Simulation summary

Within DFT (r2SCAN), Rh<sub>2</sub>PtBi<sub>4</sub> (Fdd2, #43) is found to have an energy of formation of -0.18 eV per atom.
Pb<sub>3</sub>Cd<sub>2</sub>Se<sub>2</sub>Te<sub>3</sub> (R3m, #160) was studied in PET-OMat-S (machine-learned potential), where its energy of formation equals -0.42 eV per atom.
Within MACE-MPA-0 (machine-learned potential), In<sub>3</sub>Al<sub>3</sub>P<sub>2</sub>As<sub>4</sub> (P3m1, #156) is found to have an energy of formation of -0.34 eV per atom.
BaIn<sub>6</sub>AlGa (P4mm, #99) was studied in DFT-PBEsol, where its energy of formation equals -0.15 eV per atom.